First-principles data

DFT (r2SCAN) gives Mg3PtIn3 (P63/mmc) an energy above the hull (EAH) of 76 meV/atom, an atomisation energy per atom of 2.91 eV per atom, a DOS at the Fermi level of 0.31 per eV per atom, an unrenormalised electronic heat capacity coefficient of 5.11 mJ/(mol K²), a calculated density of 6.87 g/cm3 and an E_form (SOC) of -0.330 eV per atom.
DFT (r2SCAN) predicts that tetragonal Ti₄WGe₃ (#140) has an energy above the hull (EAH) of 27 meV/atom, an atomisation energy per atom of 5.41 eV per atom, a DOS at the Fermi level of 0.46 per eV per atom, an unrenormalised electronic heat capacity coefficient of 8.56 mJ/(mol K²), a calculated density of 7.84 g/cm3 and an E_form (SOC) of -0.618 eV per atom.